Computed values

Formula; Space group; Theory; Result
Ba₄Mo₁₃O₁₄N₇; P4/mmm; r2SCAN meta-GGA; "unit cell volume 472.0 Å³; number of formula units Z 1; volume per atom 12.42 Å³"
tetragonal TlInTe₂; I4/mcm; vdW-DF-cx; "unit cell volume 507.4 Å³; number of atoms in the cell 16; volume per atom 31.71 Å³"
NaMg2InSe4; C2; r2SCAN meta-GGA; unit cell volume (Z = 2) 450.0 Å³
Ag₂HfSi₃O₉; P6₃/m; HSE06 hybrid DFT; unit cell volume (Z = 2) 392.4 Å³
Mg4Ni3AgSb4; P-43m; PET-OMAD-S (machine-learned potential); "unit cell volume 229.8 Å³; number of atoms in the cell 12"
PdAu₈; I4/mmm; PET-MAD-S 1.6 (machine-learned potential); unit cell volume (18 atoms) 314.7 Å³
In₂PSb; Cm; r2SCAN meta-GGA; "unit cell volume 482.2 Å³; number of atoms in the cell 16; volume per atom 30.14 Å³"
Fr₂PtF₆; P3̄m1; r2SCAN meta-GGA; "unit cell volume 178.8 Å³; number of atoms in the cell 9"